{"compound": "rhombohedral TlDySe₂", "space_group": "#166", "system": "T/K = 300", "method": "r2SCAN+rVV10", "a-axis κph within one 100 nm crystallite [W/(m K)]": 1.4, "lattice thermal conductivity along the b axis within a single 100 nm grain [W/(m K)]": 1.4, "intragranular κ_lat along the c axis (grain size 100 nm) [W/(m K)]": 0.84}
{"compound": "tetragonal CdBeSe₂", "space_group": "#122", "system": "T/K = 600", "method": "r2SCAN meta-GGA", "a-axis κph within one 100 nm crystallite [W/(m K)]": 2.0, "lattice thermal conductivity along the b axis within a single 100 nm grain [W/(m K)]": 2.0, "intragranular κ_lat along the c axis (grain size 100 nm) [W/(m K)]": 1.5}
{"compound": "triclinic CuNi₉O₁₀", "space_group": "#2", "system": "T/K = 600", "method": "r2SCAN+U", "a-axis κph within one 100 nm crystallite [W/(m K)]": 5.2, "lattice thermal conductivity along the b axis within a single 100 nm grain [W/(m K)]": 4.8, "intragranular κ_lat along the c axis (grain size 100 nm) [W/(m K)]": 4.7}
{"compound": "ZrF4", "space_group": "P21/c", "system": "at 600 K", "method": "r2SCAN meta-GGA", "a-axis κph within one 100 nm crystallite [W/(m K)]": 2.4, "lattice thermal conductivity along the b axis within a single 100 nm grain [W/(m K)]": 2.3, "intragranular κ_lat along the c axis (grain size 100 nm) [W/(m K)]": 2.0}
{"compound": "rhombohedral CsMgH₃", "space_group": "#166", "system": "T/K = 300", "method": "r2SCAN meta-GGA", "a-axis κph within one 100 nm crystallite [W/(m K)]": 2.6, "lattice thermal conductivity along the b axis within a single 100 nm grain [W/(m K)]": 2.6, "intragranular κ_lat along the c axis (grain size 100 nm) [W/(m K)]": 2.5}
{"compound": "inverse spinel NiFe2O4", "space_group": "Imma", "system": "at 300 K", "method": "r2SCAN+U", "a-axis κph within one 100 nm crystallite [W/(m K)]": 13, "lattice thermal conductivity along the b axis within a single 100 nm grain [W/(m K)]": 11, "intragranular κ_lat along the c axis (grain size 100 nm) [W/(m K)]": 11}
{"compound": "orthorhombic CuMgO₂", "space_group": "#67", "system": "T/K = 600", "method": "r2SCAN meta-GGA", "a-axis κph within one 100 nm crystallite [W/(m K)]": 6.6, "lattice thermal conductivity along the b axis within a single 100 nm grain [W/(m K)]": 6.3, "intragranular κ_lat along the c axis (grain size 100 nm) [W/(m K)]": 5.5}
{"compound": "monoclinic Cd₂Sn₂Sb₃As", "space_group": "#5", "system": "T/K = 300", "method": "r2SCAN+rVV10", "a-axis κph within one 100 nm crystallite [W/(m K)]": 1.9, "lattice thermal conductivity along the b axis within a single 100 nm grain [W/(m K)]": 2.2, "intragranular κ_lat along the c axis (grain size 100 nm) [W/(m K)]": 2.1}
{"compound": "HgMoO4", "space_group": "C2/c", "system": "at 300 K", "method": "r2SCAN meta-GGA", "a-axis κph within one 100 nm crystallite [W/(m K)]": 3.3, "lattice thermal conductivity along the b axis within a single 100 nm grain [W/(m K)]": 1.2, "intragranular κ_lat along the c axis (grain size 100 nm) [W/(m K)]": 2.8}
{"compound": "trigonal Sr₂TeI₂", "space_group": "#164", "system": "T/K = 300", "method": "r2SCAN+rVV10", "a-axis κph within one 100 nm crystallite [W/(m K)]": 1.9, "lattice thermal conductivity along the b axis within a single 100 nm grain [W/(m K)]": 1.9, "intragranular κ_lat along the c axis (grain size 100 nm) [W/(m K)]": 0.47}
{"compound": "tetragonal Na₅Er₄Si₄O₁₆F", "space_group": "#82", "system": "T/K = 300", "method": "r2SCAN meta-GGA", "a-axis κph within one 100 nm crystallite [W/(m K)]": 1.5, "lattice thermal conductivity along the b axis within a single 100 nm grain [W/(m K)]": 1.5, "intragranular κ_lat along the c axis (grain size 100 nm) [W/(m K)]": 1.9}
{"compound": "hexagonal Na₆WP₄", "space_group": "#186", "system": "T/K = 300", "method": "r2SCAN meta-GGA", "a-axis κph within one 100 nm crystallite [W/(m K)]": 1.3, "lattice thermal conductivity along the b axis within a single 100 nm grain [W/(m K)]": 1.3, "intragranular κ_lat along the c axis (grain size 100 nm) [W/(m K)]": 1.7}
{"compound": "orthorhombic La₃CuO₂S₃", "space_group": "#62", "system": "T/K = 300", "method": "r2SCAN meta-GGA", "a-axis κph within one 100 nm crystallite [W/(m K)]": 1.6, "lattice thermal conductivity along the b axis within a single 100 nm grain [W/(m K)]": 3.4, "intragranular κ_lat along the c axis (grain size 100 nm) [W/(m K)]": 1.2}
{"compound": "In7Te10", "space_group": "R32", "system": "at 300 K", "method": "r2SCAN+rVV10", "a-axis κph within one 100 nm crystallite [W/(m K)]": 0.29, "lattice thermal conductivity along the b axis within a single 100 nm grain [W/(m K)]": 0.29, "intragranular κ_lat along the c axis (grain size 100 nm) [W/(m K)]": 0.50}
{"compound": "tetragonal Ba₂CuO₂F₂", "space_group": "#139", "system": "T/K = 300", "method": "r2SCAN meta-GGA", "a-axis κph within one 100 nm crystallite [W/(m K)]": 3.7, "lattice thermal conductivity along the b axis within a single 100 nm grain [W/(m K)]": 3.7, "intragranular κ_lat along the c axis (grain size 100 nm) [W/(m K)]": 1.4}
{"compound": "Cu3PSe4", "space_group": "Pmn21", "system": "at 300 K", "method": "r2SCAN meta-GGA", "a-axis κph within one 100 nm crystallite [W/(m K)]": 1.5, "lattice thermal conductivity along the b axis within a single 100 nm grain [W/(m K)]": 1.3, "intragranular κ_lat along the c axis (grain size 100 nm) [W/(m K)]": 1.7}
{"compound": "rhombohedral Ba₃SrRhO₆", "space_group": "#167", "system": "T/K = 600", "method": "r2SCAN meta-GGA", "a-axis κph within one 100 nm crystallite [W/(m K)]": 1.5, "lattice thermal conductivity along the b axis within a single 100 nm grain [W/(m K)]": 1.5, "intragranular κ_lat along the c axis (grain size 100 nm) [W/(m K)]": 2.2}
{"compound": "MnPt3O6", "space_group": "Cmmm", "system": "at 600 K", "method": "r2SCAN+U", "a-axis κph within one 100 nm crystallite [W/(m K)]": 7.4, "lattice thermal conductivity along the b axis within a single 100 nm grain [W/(m K)]": 6.3, "intragranular κ_lat along the c axis (grain size 100 nm) [W/(m K)]": 11}
{"compound": "trigonal Ca₂NiMnO₆", "space_group": "#149", "system": "T/K = 600", "method": "r2SCAN+U", "a-axis κph within one 100 nm crystallite [W/(m K)]": 2.6, "lattice thermal conductivity along the b axis within a single 100 nm grain [W/(m K)]": 2.6, "intragranular κ_lat along the c axis (grain size 100 nm) [W/(m K)]": 14}
{"compound": "tetragonal Ba₂SeF₂", "space_group": "#139", "system": "T/K = 300", "method": "r2SCAN+rVV10", "a-axis κph within one 100 nm crystallite [W/(m K)]": 3.7, "lattice thermal conductivity along the b axis within a single 100 nm grain [W/(m K)]": 3.7, "intragranular κ_lat along the c axis (grain size 100 nm) [W/(m K)]": 1.6}
{"compound": "rhombohedral GaCrV₃Se₈", "space_group": "#160", "system": "T/K = 600", "method": "r2SCAN meta-GGA", "a-axis κph within one 100 nm crystallite [W/(m K)]": 1.9, "lattice thermal conductivity along the b axis within a single 100 nm grain [W/(m K)]": 1.9, "intragranular κ_lat along the c axis (grain size 100 nm) [W/(m K)]": 1.8}
{"compound": "CaBi2Se4", "space_group": "R-3m", "system": "at 300 K", "method": "r2SCAN+rVV10", "a-axis κph within one 100 nm crystallite [W/(m K)]": 2.3, "lattice thermal conductivity along the b axis within a single 100 nm grain [W/(m K)]": 2.3, "intragranular κ_lat along the c axis (grain size 100 nm) [W/(m K)]": 0.47}
{"compound": "rhombohedral Mg₂InSbO₆", "space_group": "#146", "system": "T/K = 600", "method": "r2SCAN meta-GGA", "a-axis κph within one 100 nm crystallite [W/(m K)]": 3.7, "lattice thermal conductivity along the b axis within a single 100 nm grain [W/(m K)]": 3.7, "intragranular κ_lat along the c axis (grain size 100 nm) [W/(m K)]": 3.8}
{"compound": "NaBaP3O9", "space_group": "P212121", "system": "at 600 K", "method": "r2SCAN meta-GGA", "lattice thermal conductivity along the b axis within a single 100 nm grain [W/(m K)]": 0.78}
{"compound": "monoclinic ScOF", "system": "T/K = 600", "method": "r2SCAN meta-GGA", "a-axis κph within one 100 nm crystallite [W/(m K)]": 3.0, "lattice thermal conductivity along the b axis within a single 100 nm grain [W/(m K)]": 4.1, "intragranular κ_lat along the c axis (grain size 100 nm) [W/(m K)]": 4.6}
{"compound": "orthorhombic PtGeSe", "space_group": "#29", "system": "T/K = 600", "method": "r2SCAN meta-GGA", "a-axis κph within one 100 nm crystallite [W/(m K)]": 4.7, "lattice thermal conductivity along the b axis within a single 100 nm grain [W/(m K)]": 3.6, "intragranular κ_lat along the c axis (grain size 100 nm) [W/(m K)]": 5.1}
{"compound": "rhombohedral RbTbS₂", "space_group": "#166", "system": "T/K = 600", "method": "r2SCAN+rVV10", "a-axis κph within one 100 nm crystallite [W/(m K)]": 2.0, "lattice thermal conductivity along the b axis within a single 100 nm grain [W/(m K)]": 2.0, "intragranular κ_lat along the c axis (grain size 100 nm) [W/(m K)]": 1.1}
{"compound": "tetragonal SrLa₂Ta₂N₆", "space_group": "#139", "system": "T/K = 300", "method": "r2SCAN meta-GGA", "a-axis κph within one 100 nm crystallite [W/(m K)]": 5.3, "lattice thermal conductivity along the b axis within a single 100 nm grain [W/(m K)]": 5.3, "intragranular κ_lat along the c axis (grain size 100 nm) [W/(m K)]": 1.8}
{"compound": "SrAl2Sb2", "space_group": "R-3m", "system": "at 600 K", "method": "r2SCAN+rVV10", "a-axis κph within one 100 nm crystallite [W/(m K)]": 3.8, "lattice thermal conductivity along the b axis within a single 100 nm grain [W/(m K)]": 3.8, "intragranular κ_lat along the c axis (grain size 100 nm) [W/(m K)]": 3.1}
{"compound": "monoclinic BaSe₃", "space_group": "#7", "system": "T/K = 300", "method": "r2SCAN+rVV10", "a-axis κph within one 100 nm crystallite [W/(m K)]": 0.46, "lattice thermal conductivity along the b axis within a single 100 nm grain [W/(m K)]": 0.42, "intragranular κ_lat along the c axis (grain size 100 nm) [W/(m K)]": 0.42}
{"compound": "tetragonal MgGa₂SiN₄", "space_group": "#121", "system": "T/K = 300", "method": "r2SCAN meta-GGA", "a-axis κph within one 100 nm crystallite [W/(m K)]": 29, "lattice thermal conductivity along the b axis within a single 100 nm grain [W/(m K)]": 29, "intragranular κ_lat along the c axis (grain size 100 nm) [W/(m K)]": 23}
{"compound": "rhombohedral Ho₃ScO₆", "space_group": "#148", "system": "T/K = 600", "method": "r2SCAN meta-GGA", "a-axis κph within one 100 nm crystallite [W/(m K)]": 3.8, "lattice thermal conductivity along the b axis within a single 100 nm grain [W/(m K)]": 3.8, "intragranular κ_lat along the c axis (grain size 100 nm) [W/(m K)]": 3.2}